First-principles data

When Zr$_3$Ir$_2$PdAl$_3$ (P-62m) is calculated with r2SCAN, the real part of the dielectric constant at a wavelength of 633 nm is 4.2 and the imaginary part of the dielectric function at 633 nm is 27.
When NbCoB4 (P6/mmm) is calculated with r2SCAN, the real part of the dielectric constant at a wavelength of 633 nm is 1.5 and the imaginary part of the dielectric function at 633 nm is 23.
When Zr$_2$Co$_2$Si (C2/c) is calculated with r2SCAN, the real part of the dielectric constant at a wavelength of 633 nm is -3.4 and the imaginary part of the dielectric function at 633 nm is 25.
When ZnAl8 (I4/mmm) is calculated with r2SCAN, the real part of the dielectric constant at a wavelength of 633 nm is -48 and the imaginary part of the dielectric function at 633 nm is 49.
When La$_6$InSb (P4/mmm) is calculated with r2SCAN, the real part of the dielectric constant at a wavelength of 633 nm is -13 and the imaginary part of the dielectric function at 633 nm is 18.
When Ba2Pd4GaSb3 (P-4m2) is calculated with r2SCAN, the real part of the dielectric constant at a wavelength of 633 nm is -5.4 and the imaginary part of the dielectric function at 633 nm is 8.7.
When Y$_6$Sb$_2$Te$_3$S (C2/m) is calculated with r2SCAN+rVV10, the real part of the dielectric constant at a wavelength of 633 nm is 3.5 and the imaginary part of the dielectric function at 633 nm is 5.4.
We ran r2SCAN on Ba$_2$Au$_5$Zn$_5$ (Pmmm) and found that its real part of the dielectric constant at a wavelength of 633 nm is -15 and its imaginary part of the dielectric function at 633 nm is 12.